G0W0+BSE predicts that monoclinic CdO7Si2Zr (#5) has a binding energy of the lowest direct exciton of 0.603 eV, an energy of the lowest bright exciton of 5.914 eV and a refractive index at 589 nm with excitons of 1.841. SevenNet-l3i5 (machine-learned potential) gives rhombohedral CGe4Si5 (#160) (-2% uniaxial deformation along [0001]) a lowest optical phonon at the zone centre (negative if imaginary) of 56.86 cm⁻¹. r2SCAN gives E-phase NiSiTi (remark: without LO-TO splitting) a top optical phonon of 434 cm⁻¹. r²SCAN with HSE06 band edges predicts that O vacancy in CaTe2O5 (P21/c) (site 4e at 0.48 0.61 0.09) (remark: further charges may be stable) has a zero phonon line (hole capture at charge +1) of 2.55 eV, a relaxation energy (hole capture at charge +1) of 2.14 eV, a mean phonon energy (hole capture at charge +1) of 32 meV, a lower bound on the Huang Rhys factor (hole capture at charge +1) of 67.2 and a classical barrier to nonradiative capture (hole capture at charge +1) of 0.02 eV. r2SCAN predicts that a neutral Si vacancy in monoclinic La2O5Si (#14) (at the Si-rich extreme) has a change of net moment of 0.0 μB. r2SCAN predicts that monoclinic As2BaGeO8 (#12) has a vibrational free energy (50 K) of 75 meV/atom, a vibrational free energy (100 K) of 73 meV/atom, a vibrational free energy (200 K) of 63 meV/atom, a vibrational free energy (298 K) of 47 meV/atom, a vibrational free energy (600 K) of -39 meV/atom and a vibrational free energy (1000 K) of -206 meV/atom. SOGGA11 predicts that orthorhombic GaIn3P3Sb (#38) has a shear modulus (Hill average) of 20.41 GPa, a Young's modulus (Hill average) of 55.00 GPa, a Poisson's ratio (Hill average) of 0.348, a Vickers hardness (empirical estimate) of 3.081 GPa, a longitudinal speed of sound in a polycrystal of 4.245 km/s and a transverse speed of sound in a polycrystal of 2.051 km/s. r²SCAN + spin-orbit coupling predicts that cubic MnNi4Pd (#216) has an orbital moments (spins along a, Mn) of 0.008 μB, an orbital moments (spins along a, Ni) of 0.051 μB and an orbital moments (spins along a, Pd) of 0.016 μB. r²SCAN + spin-orbit coupling gives electrons in the conduction band of cubic Ag3AsO4 (#218) (remark: The undoped crystal's own electrons and holes change the coefficient by 10 μV/K or more up to 10¹⁹ per cm³ at 300 K, up to 10¹⁹ at 600 K and up to 10²⁰ at 900 K, and the second set's often at heavier doping and lower temperature too. Those values hang on the gap, and on giving electrons and holes the same relaxation time. r2SCAN usually makes a gap too narrow. HSE06 gives these bands a gap of 1.23 eV) a highest power factor over relaxation time (with a coefficient of at least 100 microvolt per K, 300 K) of 1.9 ×10¹⁰ W/(m K² s) and a highest power factor over relaxation time (with a coefficient of at least 100 microvolt per K, 600 K) of 4.7 ×10¹⁰ W/(m K² s). r²SCAN+U+rVV10 predicts that the (100) surface of MoO(HSO4)(SO4) (P21/c) (ending in O over O and S, from the bulk band edges) has a surface ionization energy of 8.67 eV. PET-OMat-S (machine-learned potential) predicts that diamond cubic Si (Fd-3m) has a shear modulus (Hill average) of 59.82 GPa, a Young's modulus (Hill average) of 145.8 GPa, an elastic constant C11 of 147.1 GPa, an elastic constant C12 of 55.93 GPa, an elastic constant C44 of 71.74 GPa and a Poisson's ratio (Hill average) of 0.219. When it is measured, the shear modulus is 66.5 GPa, the Young's modulus is 161 GPa (polycrystal, polysilicon), the C11 is 166 GPa (single crystal, 300 K), the C12 is 63.9 GPa (cubic, single crystal, 298 K), the C44 is 79.56 GPa (cubic, single crystal) and the Poisson's ratio is 0.28 (cubic). r2SCAN gives tetragonal AlIn2Y3 (#123) an elastic constant (C11) of 76.9 GPa, an elastic constant (C12) of 55.7 GPa, an elastic constant (C13) of 58.2 GPa, an elastic constant (C33) of 74.3 GPa, an elastic constant (C44) of 55.3 GPa and an elastic constant (C66) of 54.8 GPa. r²SCAN + spin-orbit coupling gives BiInO2 (P63/mmc) (remark: The undoped crystal's own electrons and holes change the coefficient by 10 μV/K or more up to 10²¹ per cm³ at 300 K, up to 10²¹ at 600 K and up to 10²¹ at 900 K, and the second set's often at heavier doping and lower temperature too. Those values, of which some even have their sign reversed, hang on the overlap, and on giving electrons and holes the same relaxation time. r2SCAN can close a real gap) a undoped conductivity over relaxation time (a, 300 K) of 900 ×10¹⁸ per Ω m s, a undoped conductivity over relaxation time (a, 600 K) of 900 ×10¹⁸ per Ω m s, a undoped conductivity over relaxation time (a, 900 K) of 890 ×10¹⁸ per Ω m s, a undoped conductivity over relaxation time (c, 300 K) of 140 ×10¹⁸ per Ω m s, a undoped conductivity over relaxation time (c, 600 K) of 140 ×10¹⁸ per Ω m s and a undoped conductivity over relaxation time (c, 900 K) of 140 ×10¹⁸ per Ω m s. PBEsol predicts that orthorhombic Au2Ba3OSr (#67) has a volume of 30.6 Å³ per atom. r2SCAN predicts that hexagonal IrSr (#194) has a field gradient Vzz (Sr) of 6.45 ×10²¹ V/m², a field gradient's asymmetry (Sr) of 0.00, a quadrupole coupling size (Sr) of 47.6 MHz and a highest NQR line (Sr) of 7.93 MHz. HSE06 gives Cr substituting for Si in Al2SiO5 glass (arithmetic mean over sites) (remark: this method missed its lab check; a learned potential made the glass; HSE06 spreads holes too much in silica) a vertical level above valence band (charge -2 to -1) of 2.92 eV and a vertical level below conduction band (charge -2 to -1) of 2.81 eV. PBEsol+DMFT gives cubic BiLiRhY (#216) a largest lasting moment of a d shell in the paramagnet of 0.031 μB and a largest instantaneous moment of a d shell of 1.124 μB. r2SCAN predicts that cubic Al7Ni16Sc6 (#225) has a unscreened plasma energy of free electrons of 3.20 eV, a lowest plasmon of 15.32 eV, a plasmonic quality −ε1/ε2 at 633 nm of 0.40, a sunlight absorbed by an opaque piece of 37 %, a daylight through a 10 nm film of 29 % and a mean interband ε2 from 800 to 2500 nm of 39. r2SCAN gives filled beta-cristobalite-type CsN2Ta (#227) (remark: doubtful) a hole mass (harmonic mean over directions) of 0.516 m_e. r²SCAN+rVV10 predicts that rhombohedral CuP2Rb5 (#166) has a volume of 31.8 Å³ per atom. r2SCAN predicts that Mn2ZnAl (P4/mmm) has a gain of a non-collinear order over the lowest collinear one of 19.5 meV per magnetic atom, a gain of a non-collinear order with the crystal held of 19.5 meV per magnetic atom, a gain of a non-coplanar order over the lowest flat or collinear one of 19.5 meV per magnetic atom, a gain of the lowest order found, collinear or not, over the try's own of 19.5 meV per magnetic atom, an angle between the nearest spins that lie on no one line of 64 ° and a net moment per magnetic atom with spins free to turn of 0.00 μB. r²SCAN+rVV10 predicts that tetragonal CdTe2Zn (#115) has a volume at 300 K of 31.44 Å³/atom, a density at 300 K of 5.72 g/cm³, a static bulk modulus of 47 GPa and a bulk modulus at 0 K of 46 GPa. r2SCAN predicts that a (100) slab of monoclinic GaNbO4 (#12) (O-terminated, with Nb beneath) has a theoretical gap at face of 3.47 eV. r²SCAN+rVV10 predicts that Co(0001) on BaO-terminated BaTiO3(001) (remark: the interface didn't stay intact) has a spacing of 2.44 Å. r2SCAN predicts that Nb3Mo2Ru (Cmmm) has a net moment of 0.00 μB per atom. r2SCAN predicts that Zr2FeZn3 (R-3m) has a nearest neighbours (Zn–Zn) of 2.57 Å, a nearest neighbours (Fe–Zn) of 2.60 Å and a nearest neighbours (Zr–Fe) of 3.02 Å. r²SCAN with HSE06 band edges gives an O interstitial in monoclinic LiMoO4Rb (#9) a unpaired electrons (charge +1) of 1, a unpaired electrons (charge 0) of 0.00, a unpaired electrons (charge -1) of 1 and a unpaired electrons (charge -2) of 0.00. r2SCAN predicts that trigonal Ag3C6K2N6Na (#162) has a bulk over shear modulus of 2.84, a longitudinal sound speed of 3.24 km/s, a transverse sound speed of 1.59 km/s, a mean sound speed of 1.78 km/s, a Debye temperature of 196 K and a minimum lattice thermal conductivity of 0.49 W/(m K). r2SCAN predicts that layered perovskite O4RuSr2 has an interband ε2 (3 eV) of 2.1 and an interband ε2 (5 eV) of 2.1. LDA predicts that tetragonal Co2WZn (#123) has a volume of 11.7 Å³ per atom. r²SCAN+rVV10 gives GeAsSbTe glass (atomic ratio Ge:As:Sb:Te = 31:8:23:38) (remark: a learned potential made the glass; its conductivities tend to be high) a Cahill-Pohl minimum thermal conductivity at 300 K of 0.30 W/(m K), a Cahill-Pohl minimum thermal conductivity at high temperature of 0.30 W/(m K), a longitudinal speed of sound of 2.58 km/s and a transverse speed of sound of 1.41 km/s. HSE06 predicts that monoclinic AgBr6RbRu (#5) has a theoretical band gap of 1.25 eV.